DFT results

Compound; Symmetry; Method; Result
monoclinic SrGaNbO5; C2/c; DFT-r2SCAN; "E_above_hull 9 meV/atom; cohesive energy per atom 6.00 eV/atom; mass density 5.02 g/cc"
orthorhombic LiCaBr3Cl2; Ima2; HSEsol, of the electrons alone, at long wavelengths; "optical anisotropy Δn 1.091; index of refraction (n) 2.036"